First-principles data

| crystal | space group | method | result |
|---|---|---|---|
| B2 PtAl | Pm$\bar{3}$m, no. 221 | HSE06 | conventional cell volume (Z = 1) 28.80 Å³; volume per atom 14.40 Å³ |
| V$_{5}$CN$_{4}$ | R$\bar{3}$m, no. 166 | PET-OMAD-S (machine-learned potential) | conventional cell volume (hexagonal axes) 255.1 Å³; number of atoms in the cell 30; volume per atom 8.504 Å³ |
| TiZrNiSi$_{3}$ | Pm, no. 6 | MACE-MPA-0 (machine-learned potential) | conventional cell volume 91.58 Å³; number of atoms in the cell 6 |
| CdAu$_{2}$SiSe$_{2}$S$_{2}$ | C2, no. 5 | r2SCAN+rVV10 | conventional cell volume 367.7 Å³; number of atoms in the cell 16 |
| simple cubic Bi | - | MS2 | conventional cell volume 33.25 Å³; number of atoms in the cell 1; volume per atom 33.25 Å³ |
| HgZn$_{4}$Se$_{2}$Te$_{3}$ | R3m, no. 160 | HSE06 | conventional cell volume (hexagonal axes, 30 atoms) 835.5 Å³; volume per atom 27.85 Å³ |
| ZrCuSiAs-type CaFeAsH | - | r2SCAN | conventional cell volume (Z = 2) 126.9 Å³; volume per atom 15.86 Å³ |
| Sc5Sb4S | I4/m | HSE06 | conventional cell volume 473.5 Å³; number of formula units Z 2 |
| GaAlP$_{2}$ | P$\bar{4}$m2, no. 115 | GFN1-xTB (tight binding) | conventional cell volume (8 atoms) 175.7 Å³; volume per atom 21.96 Å³ |
| D024 TiPd$_{3}$ | - | optB88-vdW | conventional cell volume (Z = 4) 240.8 Å³ |
| Sc2Pt11Bi4 | Amm2 | r2SCAN | conventional cell volume 693.3 Å³; number of formula units Z 2 |
| CrV(PO4)2F2 | P-1 | r2SCAN+U | conventional cell volume 163.4 Å³; number of formula units Z 1 |
| B$_{5}$PS$_{4}$ | P3m1, no. 156 | HSE06 | conventional cell volume 148.3 Å³; number of atoms in the cell 10 |
| Ni$_{2}$Cu$_{2}$InSn | I4mm, no. 107 | r2SCAN | conventional cell volume (Z = 2) 175.4 Å³ |
| V$_{2}$WFe | Fm$\bar{3}$m, no. 225 | r2SCAN+rVV10 | conventional cell volume (16 atoms) 206.3 Å³; volume per atom 12.90 Å³ |
| BaAu$_{2}$S$_{8}$O$_{28}$ | P$\bar{1}$, no. 2 | r2SCAN+rVV10 | conventional cell volume 568.6 Å³; number of formula units Z 1 |
| IrNiGe4 | P4/mmm | optB88-vdW | conventional cell volume (Z = 1) 103.4 Å³; volume per atom 17.23 Å³ |
| MnHg$_{2}$O$_{3}$ | Pmmn, no. 59 | PBE+U | conventional cell volume (12 atoms) 186.8 Å³ |
| SrLa$_{3}$Cr$_{2}$Ru$_{2}$O$_{12}$ | P1, no. 1 | r2SCAN | conventional cell volume (Z = 1) 240.8 Å³; volume per atom 12.04 Å³ |
| Cs2NaAl3F12 | R-3m | r2SCAN+rVV10 | conventional cell volume (hexagonal axes, Z = 3) 764.1 Å³ |
| ZrTiSe$_{3}$S$_{3}$ | Pm, no. 6 | r2SCAN+D3(BJ)-ATM | conventional cell volume 170.8 Å³; number of formula units Z 1 |
| YbIrGa | Pnma, no. 62 | r2SCAN | conventional cell volume 223.6 Å³; number of formula units Z 4; volume per atom 18.63 Å³ |
| Ca$_{2}$CoO$_{4}$ | Cmce, no. 64 | r2SCAN+U | conventional cell volume 316.7 Å³; number of atoms in the cell 28; volume per atom 11.31 Å³ |
| TiTa$_{3}$C$_{2}$ | P3m1, no. 156 | HSE06 | conventional cell volume 81.21 Å³; number of formula units Z 1 |
| AgAlSiS$_{4}$ | I$\bar{4}$, no. 82 | HSE06 | conventional cell volume (14 atoms) 303.5 Å³ |
| HfTaGa | Ima2, no. 46 | r2SCAN | conventional cell volume (12 atoms) 215.7 Å³ |
| ZnAl$_{2}$O$_{4}$ spinel | - | revPBE+D3 | conventional cell volume (Z = 8) 534.2 Å³; volume per atom 9.540 Å³ |
| CeEu$_{4}$S$_{5}$ | I4/mmm, no. 139 | r2SCAN | conventional cell volume 500.4 Å³; number of atoms in the cell 20; volume per atom 25.02 Å³ |
| Zr$_{3}$Ga$_{3}$C$_{5}$ | P6$_{3}$/mmc, no. 194 | PBEsol | conventional cell volume (22 atoms) 271.0 Å³ |
| Hf$_{2}$ScPt$_{2}$Ag$_{3}$ | Amm2, no. 38 | r2SCAN | conventional cell volume 302.4 Å³; number of atoms in the cell 16 |
| In2PAs | R3m | r2SCAN | conventional cell volume (hexagonal axes, 24 atoms) 650.2 Å³ |
| SnLa$_{2}$TiO$_{6}$ | R$\bar{3}$, no. 148 | r2SCAN | conventional cell volume (hexagonal axes, 30 atoms) 433.2 Å³; volume per atom 14.44 Å³ |